Calculated properties

formula, symmetry, case, theory, electronic specific heat coefficient Cel/T [mJ/(mol K²)], expt.
CoMn7B4, Amm2, -, PBEsol+DMFT, 59.59, -
La4Ir3RhAu2, Cm, -, PBEsol+DMFT, 14.81, -
MgTi2B6, P6/mmm, -, PBEsol+DMFT, 4.509, -
Ni2AgIn4, R-3m, -, PBEsol+DMFT, 8.456, -
WRh, P-1, -, PBEsol+DMFT, 3.508, -
TaNb, Fd-3m, -, PBEsol+DMFT, 6.884, "Nb0.5Ta0.5 (alloy, Im-3m): Sommerfeld coefficient = 6.3 mJ/(mol K²)"
ScNb2O6, P2_1/c, -, PBEsol+DMFT, 13.392, -
Pt4Ni5, I4/mmm, "(100) slab, 11.7 Å thin film", PBEsol+DMFT, 99.00, -
ScTiSnN, P-6m2, -, PBEsol+DMFT, 5.376, -
YMn2B2, I4/mmm, -, PBEsol+DMFT, 31.325, -
Hf3MnRu2, P4/mmm, -, PBEsol+DMFT, 14.550, -
HfNbSe3Te, P3m1, -, PBEsol+DMFT, 8.622, -